{"formula": "MgZnSn2", "sg": "P4/mmm", "xc": "r²SCAN", "DOS(EF) [per eV per atom]": 0.38}
{"formula": "Sc₄ZrRh", "sg": "C2/m, No. 12", "xc": "r²SCAN", "DOS(EF) [per eV per atom]": 0.84}
{"formula": "CdGeBi2", "sg": "I-42d", "xc": "r²SCAN+rVV10", "DOS(EF) [per eV per atom]": 0.066}
{"formula": "La6Rh2Ir", "sg": "P21/c", "xc": "r²SCAN", "DOS(EF) [per eV per atom]": 1.03}
{"formula": "Co3RhAl4", "sg": "P4/mmm", "xc": "r²SCAN", "DOS(EF) [per eV per atom]": 0.22}
{"formula": "AgIn₃Sn", "sg": "Fmmm, No. 69", "xc": "r²SCAN", "DOS(EF) [per eV per atom]": 0.40}
{"formula": "Ba₂SmCu₃O₇", "sg": "Pmmm, No. 47", "xc": "r²SCAN", "DOS(EF) [per eV per atom]": 0.21}
{"formula": "GdPt₂", "sg": "Fd3̄m, No. 227", "xc": "r²SCAN", "DOS(EF) [per eV per atom]": 0.48}